Simulation summary

According to r2SCAN+rVV10, a (110)-oriented surface of In2Cu2Te3S (C2) (top layer Cu, then Te and, on the other side, top layer Te, then In) has a mean surface energy of 0.50 J/m² and a mean tensile surface stress averaged over directions of 0.3 N/m.
At the r2SCAN+U+rVV10 level, Mn3Li2I8 (R-3m) shows an electrons per atom (filled shells, Mn 3d) of 5.3, a band centre from the valence band top (filled shells, Mn 3d) of -3.90 eV, an electrons per atom (filled shells, I 5p) of 5.6 and a band centre from the valence band top (filled shells, I 5p) of -1.89 eV.
According to anisotropic Eliashberg theory in r2SCAN, HfTa5C5 (C2/m) has a superconducting temperature by anisotropic Eliashberg theory in r2SCAN of 1.1 K.
At the the study of a defect in HSE06 (with r2SCAN's lattice and size correction) level, Mo_Ho in Ho2Ba3O6 (I4/mmm) (remark: 4f levels left out) shows a defect's donor level by HSE06, below the conduction-band bottom of 0.91 eV, a defect's acceptor level by HSE06, above the valence-band top of 3.08 eV and a defect's deepest level by HSE06, from the nearer band edge of 1.70 eV.